Simulation summary

Q: What does r²SCAN give for HfTe (Pnma)?
A: The electronic density of states N(EF) with SO coupling is 0.33 per eV per atom.

Task: estimate the r²SCAN result for CoPt12Cu3 (P4/mmm).
Answer: electronic density of states N(EF) with SO coupling 0.86 per eV per atom and E_coh (SOC) 5.00 eV/atom

Q: What does r²SCAN give for Y4IrAg3 (P4/mmm)?
A: The electronic density of states N(EF) with SO coupling is 0.67 per eV per atom.

Task: estimate the r2SCAN+rVV10 result for Mg2RhBi2 (I4_1/amd).
Answer: electronic density of states N(EF) with SO coupling 0.42 per eV per atom

Q: What does r2SCAN+U+rVV10 give for Tl3Fe2Cl8 (P-1)?
A: The electronic density of states N(EF) with SO coupling is 0.69 per eV per atom.

Q: What does r2SCAN+rVV10 give for Ba4IrPt (C2/c)?
A: The electronic density of states N(EF) with SO coupling is 0.63 per eV per atom.

Q: What does r²SCAN give for Ta3V2B6 (Cmmm)?
A: The electronic density of states N(EF) with SO coupling is 0.29 per eV per atom and the E_coh (SOC) is 7.12 eV/atom.

Task: estimate the r²SCAN result for Ti2Pd9Bi (P4/mmm).
Answer: electronic density of states N(EF) with SO coupling 0.37 per eV per atom

Task: estimate the r²SCAN result for Ta6Nb (R-3).
Answer: electronic density of states N(EF) with SO coupling 1.26 per eV per atom and E_coh (SOC) 7.35 eV/atom

Q: What does r²SCAN give for Hf4Mn2In5 (P2/m)?
A: The electronic density of states N(EF) with SO coupling is 0.47 per eV per atom.

Q: What does r²SCAN give for Cu3Cr4Te8 (Imm2)?
A: The electronic density of states N(EF) with SO coupling is 0.20 per eV per atom.

Task: estimate the r²SCAN result for Mn3Sb2 (R-3m).
Answer: electronic density of states N(EF) with SO coupling 0.49 per eV per atom

Q: What does r2SCAN+rVV10 give for Tb4Bi3 (I-43d) (remark: 4f levels left out)?
A: The electronic density of states N(EF) with SO coupling is 0.59 per eV per atom.

Q: What does r²SCAN give for AgAu3Zn (P-1)?
A: The electronic density of states N(EF) with SO coupling is 0.26 per eV per atom.

Task: estimate the r²SCAN result for Fe3RhIr3 (P6_3/m).
Answer: electronic density of states N(EF) with SO coupling 0.74 per eV per atom and E_coh (SOC) 5.55 eV/atom

Q: What does r²SCAN give for YTaN2 (Pnma)?
A: The electronic density of states N(EF) with SO coupling is 0.10 per eV per atom and the E_coh (SOC) is 6.92 eV/atom.

Q: What does r2SCAN+rVV10 give for Bi2SbSe4 (C2/m)?
A: The electronic density of states N(EF) with SO coupling is 0.36 per eV per atom.

Q: What does r²SCAN give for In2SnGeP4 (Fmm2)?
A: The electronic density of states N(EF) with SO coupling is 0.09 per eV per atom.

Q: What does r²SCAN give for AcNi3Cu2 (P6/mmm)?
A: The electronic density of states N(EF) with SO coupling is 0.56 per eV per atom.

Q: What does r2SCAN+rVV10 give for Ra4RhCl4 (C2/m)?
A: The electronic density of states N(EF) with SO coupling is 0.29 per eV per atom.

Q: What does r2SCAN+rVV10 give for Rb2Pd2NpSe4 (C2/m)?
A: The electronic density of states N(EF) with SO coupling is 0.41 per eV per atom.

Q: What does r²SCAN give for ScTaFeCo (F-43m)?
A: The electronic density of states N(EF) with SO coupling is 0.43 per eV per atom and the E_coh (SOC) is 5.31 eV/atom.

Task: estimate the r²SCAN result for ScPd4Sn (C2/m).
Answer: electronic density of states N(EF) with SO coupling 0.49 per eV per atom

Task: estimate the r²SCAN result for Mg5Ag4Au (P4/mmm).
Answer: electronic density of states N(EF) with SO coupling 0.27 per eV per atom